Calculated properties

compound  symmetry  functional  result
Eu2Sc2Sn2O  I4/mmm  r²SCAN  O NQCC (absolute value) 0.149 MHz; maximum oxygen nuclear quadrupole resonance (NQR) frequency 0.045 MHz
ordered Ta1.5Nb1.5Rh  R32  r²SCAN  Nb NQCC (absolute value) 69.8 MHz; maximum niobium nuclear quadrupole resonance (NQR) frequency 11.6 MHz; principal component of the electric field gradient at the rhodium site -0.03 ×10²¹ V/m²
MgZr2Au2  P4/mbm  r²SCAN  Zr NQCC (absolute value) 26.9 MHz; maximum zirconium nuclear quadrupole resonance (NQR) frequency 7.77 MHz
La2MgAlO6  R-3  r²SCAN  Mg NQCC (absolute value) 1.92 MHz; maximum magnesium nuclear quadrupole resonance (NQR) frequency 0.575 MHz; principal component of the electric field gradient at the aluminum site 0.31 ×10²¹ V/m²; asymmetry parameter of the electric field gradient at Al 0.00; Al NQCC (absolute value) 1.11 MHz; maximum aluminum nuclear quadrupole resonance (NQR) frequency 0.332 MHz
Ba6PdAs2N  P2_1/c  r2SCAN+rVV10  N NQCC (absolute value) 0.578 MHz; maximum nitrogen nuclear quadrupole resonance (NQR) frequency 0.533 MHz
Sr2Pd3Zn6  P-62m  r²SCAN  Pd NQCC (absolute value) 107 MHz; maximum palladium nuclear quadrupole resonance (NQR) frequency 31.8 MHz
La2Mg15Zn2  R-3m  r²SCAN  Zn NQCC (absolute value) 5.90 MHz; maximum zinc nuclear quadrupole resonance (NQR) frequency 1.77 MHz
MgCoRuP2  I-4m2  r²SCAN  Co NQCC (absolute value) 55.5 MHz; maximum cobalt nuclear quadrupole resonance (NQR) frequency 11.9 MHz; principal component of the electric field gradient at the ruthenium site -1.88 ×10²¹ V/m²; asymmetry parameter of the electric field gradient at Ru 0.00; Ru NQCC (absolute value) 20.9 MHz; maximum ruthenium nuclear quadrupole resonance (NQR) frequency 6.28 MHz